Calculations on Y2Ag2Ga3 in C2/m with DFT (r2SCAN) yield an average distance from the Ga site to its first coordination shell of 2.671 Å.